Computed values

Rb2Th(SH)2S2 (C2/m) was studied in r²SCAN+rVV10, where its energy separation ΔE to the next valence band equals 0.09 eV.
Within r²SCAN+rVV10, monoclinic Y2Br2Cl (C2/m) is found to have an energy separation ΔE to the next valence band of 0.18 eV.
monoclinic RbP2IO8 (C2/m) was studied in r²SCAN, where its energy separation ΔE to the next valence band equals 0.64 eV.
Within r²SCAN, monoclinic LaCuSe2 (P2_1/c) is found to have an energy separation ΔE to the next valence band of 0.06 eV.
Within r²SCAN, double perovskite La2MgSnO6 is found to have an energy separation ΔE to the next valence band of 0.08 eV.
Within r²SCAN+rVV10, monoclinic FrTaCl6 (C2/c) is found to have an energy separation ΔE to the next valence band of 0.00 eV.
orthorhombic Cs2MgPo2 (Ibam) was studied in r²SCAN+rVV10, where its energy separation ΔE to the next valence band equals 0.14 eV.